crystal	space group	case	method	work function [eV]
YSi3	I4/mmm	(101) surface, ending in 2 Si over Si	DFT-r2SCAN	4.4
Sc$_6$GeS$_4$	Cmcm, No. 63	(001) surface, top layer a half-occupied layer of Sc, then S and Sc	DFT-r2SCAN	3.5
CuP$_4$	P2$_1$/c, No. 14	(010) surface, 4.8 Å thin film	r²SCAN+D3(BJ)-ATM	5.0
Ta3Nb2Ru	C2/m	(201) surface	DFT-r2SCAN	4.0
ScIr$_2$In	Fm-3m, No. 225	(331) surface	DFT-r2SCAN	3.9
Bi$_3$TiO$_7$	C222$_1$, No. 20	(111) surface, top layer O, then O and Bi$_2$O	DFT-r2SCAN	5.8
SrMg5Sn2	Immm	(010) surface	DFT-r2SCAN	3.1
LaMg$_2$AuGa	I4mm, No. 107	(001) surface, top layer a half-occupied layer of Au, then La	DFT-r2SCAN	3.5
NbCoRuPt	Pmmm	(111) surface, ending in NbCoRuPt over NbCoRuPt	DFT-r2SCAN	4.9
CePdIn$_4$	Cmcm, No. 63	(010) surface, top layer In, then Ce	DFT-r2SCAN	4.0
La$_2$Te	I4/mmm, No. 139	(101) surface, top layer a half-occupied layer of La, then Te	r²SCAN+rVV10	2.9
LaRhIn$_2$	Cmcm, No. 63	(021) surface	DFT-r2SCAN	3.5